Computed values

r2SCAN+rVV10 gives the potassium silver indium selenide KAgIn2Se4 (No. 166) a volume of the unit cell (hexagonal axes, Z = 3) of 585.8 Å³ and a volume per atom of 24.41 Å³. B3LYP predicts that the potassium copper thorium sulfide K3Cu3Th2S7 (No. 63) has a volume of the unit cell of 1516 Å³ and a number of formula units Z of 4. OFR2 predicts that Ga3AlAs3N (No. 25) has a volume of the unit cell of 151.6 Å³, a number of formula units Z of 1 and a volume per atom of 18.95 Å³. DFT (r2SCAN) predicts that CsRbLa2Th2Ti2O12 (No. 51) has a volume of the unit cell of 627.6 Å³ and a number of formula units Z of 2. DFT (r2SCAN) predicts that the Gd-Zn-Al compound GdZnAl (No. 194) has a volume of the unit cell (6 atoms) of 126.1 Å³. DFT (PBEsol) gives Sn3Si3N8 (C2) a volume of the unit cell of 338.1 Å³ and a number of formula units Z of 2. DFT (r2SCAN) gives the strontium manganese hafnium nitride SrMn3HfN5 (No. 63) a volume of the unit cell (40 atoms) of 491.6 Å³. DFT (r2SCAN) predicts that the Ag-In-Sn compound Ag4In3Sn (No. 25) has a volume of the unit cell of 170.6 Å³ and a number of formula units Z of 1. DFT (PBEsol) predicts that Tl2NiH4 (I4/mmm) has a volume of the unit cell of 181.5 Å³ and a number of formula units Z of 2. DFT (PBEsol) gives MnPt(CN)3 (No. 12) a volume of the unit cell of 468.5 Å³ and a number of formula units Z of 4. MACE-MPA-0 (machine-learned potential) predicts that the hafnium zirconium oxide HfZrO4 (No. 59) has a volume of the unit cell (12 atoms) of 138.3 Å³ and a volume per atom of 11.53 Å³. DFT (r2SCAN) predicts that the palladium tin oxide Pd3SnO8 (No. 10) has a volume of the unit cell of 140.3 Å³ and a number of formula units Z of 1. PBE+D3 predicts that cubic Si3N4 has a volume of the unit cell (56 atoms) of 468.4 Å³. DFT (r2SCAN) predicts that the tantalum molybdenum gallium carbide TaMoGaC (No. 187) has a volume of the unit cell of 110.2 Å³ and a number of atoms in the cell of 8. DFT (r2SCAN) gives the Na-Cd compound Na7Cd (No. 225) a volume of the unit cell of 1064 Å³, a number of formula units Z of 4 and a volume per atom of 33.24 Å³. DFT (r2SCAN) gives the osmium tantalum silicide Os2TaSi (No. 225) a volume of the unit cell (16 atoms) of 231.4 Å³ and a volume per atom of 14.46 Å³.